compound & symmetry & functional & result \\
\hline
Hf2ZrTiO8 & I-42m & r2SCAN meta-GGA & volume of the unit cell (24 atoms) 261.3 Å³ \\
VSbO$_{5}$ & P2$_{1}$2$_{1}$2$_{1}$, no. 19 & r2SCAN meta-GGA & volume of the unit cell (Z = 4) 429.2 Å³ \\
MgO2 & Cmcm & r2SCAN meta-GGA & volume of the unit cell (Z = 4) 122.1 Å³ \\
molybdenum tungsten aluminum oxide Mo$_{2}$WAl$_{3}$O$_{12}$ & C2/m, no. 12 & r2SCAN meta-GGA & volume of the unit cell (36 atoms) 360.0 Å³; volume per atom 9.999 Å³ \\
Mn-Sn-Al compound Mn$_{2}$SnAl & P4/mmm, no. 123 & MACE-MPA-0 (machine-learned potential) & volume of the unit cell (4 atoms) 62.62 Å³ \\
Chevrel phase ErMo$_{6}$S$_{8}$ & - & r2SCAN meta-GGA & volume of the unit cell (hexagonal axes) 813.6 Å³; number of atoms in the cell 45; volume per atom 18.08 Å³ \\
Cr-Ir compound Cr$_{2}$Ir & Cmcm, no. 63 & BEEF-vdW & volume of the unit cell (Z = 4) 153.7 Å³; volume per atom 12.81 Å³ \\
PHF$_{2}$ & P2$_{1}$2$_{1}$2$_{1}$, no. 19 & r2SCAN+D4 & volume of the unit cell 204.0 Å³; number of atoms in the cell 16; volume per atom 12.75 Å³ \\
TiPO3F3 & Pca21 & r2SCAN+rVV10 & volume of the unit cell 459.5 Å³; number of atoms in the cell 32 \\
barium aluminum indium oxide BaAlInO$_{4}$ & P6$_{3}$, no. 173 & PBEsol+D3(BJ) & volume of the unit cell (Z = 2) 228.9 Å³ \\
CaNiO3 & Pnma & r2SCAN+U & volume of the unit cell (Z = 4) 205.8 Å³ \\
Rb$_{3}$(B$_{12}$H$_{12}$)I & R$\bar{3}$m, no. 166 & r2SCAN meta-GGA & volume of the unit cell (hexagonal axes) 1079 Å³; number of formula units Z 3; volume per atom 12.84 Å³ \\